monoclinic ZrO2, La_Zr-Nb_Zr complex | HSE06 | net spin magnetic moment m_s at defect charge +1 1 μB | net spin magnetic moment m_s at defect charge 0 0 μB | net spin magnetic moment m_s at defect charge -1 1 μB | net spin magnetic moment m_s at defect charge -2 2 μB